First-principles data

Compound, Space group, Method, Result
tetragonal CsGe2NiRh, "I-4m2, No. 119", DFT-r2SCAN, volume of the conventional unit cell (Z = 2) 237.9 Å³
orthorhombic MnO8Sn2Ta, "Cmmm, No. 65", r²SCAN+U, volume of the conventional unit cell 277.9 Å³; number of formula units Z 2; volume per atom 11.58 Å³